r²SCAN gives Na3TaF8 [C2/c] a me* at 15° from the (100) plane normal of 12 mₑ, a conduction-band effective mass along b of 13 mₑ and an electron effective mass at 15° from the c axis of 37 mₑ. r²SCAN+rVV10 gives TlAg2ICl2 [P21/m] an electron effective mass along a direction 19° from [10−1] of 0.41 mₑ, a conduction-band effective mass along b of 0.59 mₑ and an electron effective mass along a direction 10° from [101] of 1.0 mₑ. r²SCAN+rVV10 predicts that Cs2CaCdI6 [P-3m1] has an electron effective mass in the ab plane of 0.38 mₑ and a me*[001] of 9.3 mₑ. r²SCAN gives SrAg2GeSe2S2 [C2] an electron effective mass at 3° from the c axis of 0.18 mₑ, a conduction-band effective mass along b of 0.27 mₑ and a me* at 3° from the (100) plane normal of 0.42 mₑ. r²SCAN+U predicts that Na5MnO4 [Pmn21] has an electron effective mass me* along the a direction of 5.2 mₑ, a me*[001] of 14 mₑ and a conduction-band effective mass along b of 26 mₑ. r²SCAN+rVV10 gives CsTl2ZnBr5 [I4/mcm] an electron effective mass in the ab plane of 0.64 mₑ and a me*[001] of 1.6 mₑ. r²SCAN predicts that AcSnRuO6 [P-31c] has an electron effective mass in the ab plane of 2.6 mₑ and a me*[001] of 23 mₑ. r²SCAN gives CaCuGeO4·H2O [P21/c] an electron effective mass along a direction 13° from [101] of 8.2 mₑ and an electron effective mass along a direction 17° from [10−1] of 43 mₑ. r²SCAN+rVV10 predicts that Rb2NaNbSe4 [Fddd] has an electron effective mass me* along the a direction of 0.92 mₑ, a me*[001] of 2.0 mₑ and a conduction-band effective mass along b of 3.7 mₑ. r²SCAN+rVV10 gives Cs2Ag2GeS4 [Fddd] a me*[001] of 0.33 mₑ, a conduction-band effective mass along b of 0.41 mₑ and an electron effective mass me* along the a direction of 0.42 mₑ. r²SCAN gives Na6RhF12 [P-1] an electron effective mass along a direction 4° from [101] of 10 mₑ. r²SCAN+rVV10 predicts that SrIn2Cl4 [C2/m] has an electron effective mass at 12° from the c axis of 0.47 mₑ, a conduction-band effective mass along b of 0.57 mₑ and a me* at 12° from the (100) plane normal of 1.2 mₑ.